First-principles data

Crystal & Space group & Case & experimental value & Method & Remark & Result \\
\hline
orthorhombic Pt$_{3}$La$_{2}$ & No. 71 & - & - & r²SCAN & - & main component V$_{zz}$ of the EFG tensor at La -8.57 ×10²¹ V/m²; La-site field-gradient asymmetry parameter 0.89; La quadrupolar coupling constant C$_{Q}$ (absolute value) 42.7 MHz; highest nuclear quadrupole resonance frequency of lanthanum 8.37 MHz \\
Ta$_{0.6}$Ga$_{0.4}$O$_{2.1}$/silicon stack & - & - & - & dielectric-dependent PBE0 & a learned potential made the glass; this method failed its lab check & calculated insulator bandgap E$_{g}$ 6.057 eV \\
triclinic InNi$_{2}$GeO$_{6}$ & No. 1 & - & - & r2SCAN+U & - & hole effective mass at 17° from the c* axis 3.8 mₑ; m$_{h}$* at 20° from [011] 5.0 mₑ; hole band mass in a direction inclined at 2° to [100] 12 mₑ \\
cubic InIrTiBa & No. 216 & - & - & N12 & - & softest optical mode frequency at q = 0 (negative if unstable) 63.68 1/cm \\
orthorhombic FeCaSrBaO$_{5}$ & No. 44 & under 8 GPa pressure & - & HSE06 & doubtful: the cell isn't fully relaxed & calculated band gap 0.00 eV \\
BeAl2O4 & Pnma & on the r2SCAN structure & band gap = 9.0 eV (chrysoberyl, single crystal) & r2SCAN with spin-orbit coupling & - & calculated minimum direct band gap 7.35 eV \\
monoclinic NbInSr$_{2}$O$_{6}$ & No. 12 & - & - & r2SCAN shifted to the HSE06 gap & - & direct absorption onset at α = 1 μm⁻¹ 5.43 eV; calculated absorption onset energy minus bandgap 0.27 eV; direct absorption onset at α = 10 μm⁻¹ 5.50 eV; coefficient of direct absorption for 589 nm light 0.00 per μm; η$_{max}$ of an ideal 0.5 μm thick solar cell (direct transitions only) 0.0 % \\
La3BiO4 & P4/mmm & - & - & r²SCAN & - & shear modulus 22 GPa; E 57 GPa \\
AgCu2TaSe4 & P-42m & electrons & - & HSE06 with spin–orbit coupling & - & Seebeck coefficient α for a doping density of 1e+18/cm³ at 300 K -520 μV/K; Seebeck coefficient α for a doping density of 1e+19/cm³ at 300 K -324 μV/K; Seebeck coefficient α for a doping density of 1e+20/cm³ at 300 K -153 μV/K; Seebeck coefficient α for a doping density of 1e+21/cm³ at 300 K -74 μV/K \\
tetragonal CoSr$_{3}$O$_{5}$ & No. 140 & - & - & r2SCAN+U & - & splitting between the top valence band and the next same-spin band 0.00 eV \\
Zr4RhCu & Cmmm & - & - & HSE06 & without LO-TO splitting & maximum zone-center phonon frequency (no LO-TO splitting) 232 1/cm \\
tetragonal ZnIr$_{4}$Nb$_{3}$ & No. 123 & - & - & r²SCAN & - & unscreened Drude plasma energy 6.88 eV; minimum unscreened plasma energy over polarizations 6.23 eV; ħω of the lowest plasmon 13.21 eV; solar absorptance α$_{s}$ (opaque) 37 %; light transmittance τ$_{v}$ of a 10 nm layer 15 %; hyperbolic window width 0.00 eV \\
rhombohedral ordered AlP$_{0.5}$Sb$_{0.5}$ & No. 160 & substitutional Ge on the Sb site (site 2 of 2), sublattice concentration 1/8 & - & HSE06 & - & calculated highest occupied to lowest unoccupied eigenvalue gap 0.000 eV \\
monoclinic Al$_{4}$Sc$_{3}$YGe$_{4}$ & No. 8 & - & - & PBEsol & - & near-Fermi-level density of states (DOS, window half-width ≈ 0.4 eV) 0.338 states/eV per atom \\
tetragonal PdCs$_{2}$H$_{4}$(100) & No. 136 & slab thickness = 15.3 Å & - & WC & - & surface EA 0.98 eV \\
tetragonal MgLaCa$_{2}$N & No. 123 & - & - & r2SCAN+rVV10 & - & 11 component of the elastic stiffness tensor in Voigt notation 72.0 GPa; 12 component of the elastic stiffness tensor in Voigt notation 25.6 GPa; 13 component of the elastic stiffness tensor in Voigt notation 33.8 GPa; 33 component of the elastic stiffness tensor in Voigt notation 122 GPa; 44 component of the elastic stiffness tensor in Voigt notation 40.8 GPa; 66 component of the elastic stiffness tensor in Voigt notation 28.7 GPa \\
rhombohedral CeSc$_{3}$(BO$_{3}$)$_{4}$ (cerium scandium borate) & No. 155 & (01$\bar{1}$2) slab, terminated by half a layer of O over ScB, half a layer of O and O, from the bulk band edges & - & r2SCAN+U & - & surface ionization energy 4.60 eV \\
triclinic C$_{15}$H$_{12}$N$_{2}$OS & No. 2 & - & - & r2SCAN+rVV10 & - & shear modulus 4.8 GPa; E 12.8 GPa; Poisson coefficient 0.33; mass density 1.49 g/cm³; inverse volume compressibility 11.7 GPa; elastic anisotropy (universal index) 6.1 \\
orthorhombic Sc$_{2}$CsF$_{7}$ & No. 65 & - & - & r²SCAN & - & splitting of the top two valence bands 0.11 eV \\
rhombohedral WAl$_{6}$O$_{12}$ & No. 148 & temperature: 300 & - & Boltzmann equation in PET-MAD, on a structure that the potential relaxed and DFT didn't & - & Tr(κ$_{L}$)/3 at 300 K (BTE, ML interatomic potential) 13.25 W/(m K); highest principal lattice thermal conductivity at 300 K from the Peierls–Boltzmann equation with a machine-learned force field 13.40 W/(m K); smallest eigenvalue of κ$_{lat}$ (ML potential, phonon BTE, T = 300 K) 12.94 W/(m K); MLIP-based Boltzmann-transport lattice thermal conductivity anisotropy (highest/lowest direction) at 300 K 1.04; mean lattice contribution to the thermal conductivity at 300 K with all elements monoisotopic (Boltzmann equation, machine-learnt potential) 13.31 W/(m K); mode-averaged relative phonon linewidth ⟨Γ/ω⟩ (MLFF + BTE, 300 K) 0.91 % \\
full-Heusler SnPd$_{2}$Hf & - & - & - & MACE-MPA-0 (machine-learned potential) & without LO-TO splitting & maximum zone-center phonon frequency (no LO-TO splitting) 152 1/cm \\
tetragonal Rh$_{4}$IrSr$_{2}$Sb$_{3}$ & No. 115 & - & - & HISS & - & near-Fermi-level density of states (DOS, window half-width ≈ 0.4 eV) 0.466 states/eV per atom \\
tetragonal Sn$_{6}$ScLa & No. 123 & - & - & r²SCAN & - & 11 component of the elastic stiffness tensor in Voigt notation 72.4 GPa; 12 component of the elastic stiffness tensor in Voigt notation 55.7 GPa; 13 component of the elastic stiffness tensor in Voigt notation 54.8 GPa; 33 component of the elastic stiffness tensor in Voigt notation 75.8 GPa; 44 component of the elastic stiffness tensor in Voigt notation 28.2 GPa; 66 component of the elastic stiffness tensor in Voigt notation 26.9 GPa \\
monoclinic silver antimony disulfide & No. 15 & - & density = 5.2 g/cm³ (miargyrite); AgSbS2 (phase not stated): formation enthalpy = -103 kJ/mol (298 K, EMF) & r²SCAN & - & ΔE$_{hull}$ 0.0 meV/atom; cohesive energy 3.09 eV per atom; mass density 5.02 g/cm³; formation enthalpy with spin-orbit coupling -0.257 eV per atom \\